Simulation summary

Within r2SCAN+U, Fe$_2$Li$_2$NpO$_6$ [No. 12] is found to have a magnetic moment per atom of 0.0 μB/atom.
Hf6Pd16AlSi6 [Fm-3m] was studied in r²SCAN, where its magnetic moment per atom equals 0.0 μB/atom.
O$_{12}$Rb$_2$Sb$_3$U [No. 166] was studied in r²SCAN, where its magnetic moment per atom equals 0.1 μB/atom.
Within r²SCAN, Hf3TiN2 [Amm2] is found to have a magnetic moment per atom of 0.0 μB/atom.
O$_3$Pb$_2$Sr [No. 62] was studied in r²SCAN, where its magnetic moment per atom equals 0.0 μB/atom.
MoO$_4$W [No. 2] was studied in r²SCAN, where its magnetic moment per atom equals 0.0 μB/atom.
beta-manganese(IV) oxide was studied in r2SCAN+U, where its magnetic moment per atom equals 0.0 μB/atom.
Within r2SCAN+rVV10, K$_3$PaS$_8$Y$_3$ [No. 166] is found to have a magnetic moment per atom of 0.1 μB/atom.
CoIrAl2 [P4/mmm] (3 + 3 superlattice) was studied in r²SCAN, where its magnetic moment per atom equals 0.1 μB/atom.
F$_{12}$Fe$_2$Li$_3$Na$_3$ [No. 230] was studied in r²SCAN (remark: the magnetic order is undecided), where its magnetic moment per atom equals 0.0 μB/atom.
Within r²SCAN, BFe$_4$Zr [No. 191] is found to have a magnetic moment per atom of 1.3 μB/atom.
CsNiPdF5 [Imma] was studied in r2SCAN+U, where its magnetic moment per atom equals 0.0 μB/atom.